HSE06 run on rhombohedral Ti₃MnSe₆ (R3̄, No. 148) finished: calculated direct band gap = 0.90 eV
HSE06 run on trigonal NaRbGe₂As₂ (P3m1, No. 156) finished: calculated direct band gap = 0.86 eV, calculated band gap with SOC = 0.80 eV
HSE06 run on triclinic PuPbAg₂Br₈ (P1̄, No. 2) finished: calculated direct band gap = 0.95 eV
r2SCAN run on triclinic RaSrBiCmO₆ (P1̄, No. 2) finished: calculated direct band gap = 1.33 eV
HSE06 run on C3H3N7O3 (P-1) finished: calculated direct band gap = 4.28 eV, calculated band gap with SOC = 4.25 eV
r2SCAN run on tetragonal PtRuZr₂Sb₂ (I4̄2d, No. 122) finished: calculated direct band gap = 1.56 eV, calculated band gap with SOC = 1.33 eV
r²SCAN+rVV10 run on rhombohedral Ga₂HgBaBr₈ (R3̄, No. 148) finished: calculated direct band gap = 2.57 eV, calculated band gap with SOC = 2.48 eV
HSE06 run on tetragonal TlPO₄ (I4₁/amd, No. 141) finished: calculated direct band gap = 3.01 eV, calculated band gap with SOC = 2.99 eV
HSE06 run on chalcopyrite CuAlS2 (I-42d) finished: calculated direct band gap = 3.16 eV; vs measured: band gap = 3.46 eV (chalcopyrite)
HSE06 run on triclinic Sn₂K₃CsCl₈ (P1, No. 1) finished: calculated direct band gap = 4.44 eV, calculated band gap with SOC = 4.34 eV
HSE06 run on monoclinic AcTl₂Na₃O₆ (C2/m, No. 12) finished: calculated direct band gap = 2.13 eV, calculated band gap with SOC = 1.68 eV, calculated direct gap Eg,dir with spin-orbit coupling included = 2.10 eV
HSE06 run on tetragonal Pa₂NaRbS₅ (I4/mcm, No. 140) finished: calculated direct band gap = 0.78 eV
HSE06 run on LiMn2P3O10 (P21/m) finished: calculated direct band gap = 5.67 eV
HSE06 run on tetragonal ZnMgSi₂P₄ (I4̄, No. 82) finished: calculated direct band gap = 2.01 eV, calculated band gap with SOC = 2.00 eV
HSE06 run on tetragonal SnMgCa (P4/nmm, No. 129) finished: calculated direct band gap = 0.28 eV, calculated band gap with SOC = 0.00 eV
HSE06 run on trigonal CaI₂ (P3̄m1, No. 164) finished: calculated direct band gap = 5.21 eV, calculated band gap with SOC = 4.24 eV, calculated direct gap Eg,dir with spin-orbit coupling included = 4.90 eV; vs measured: band gap = 6.0 eV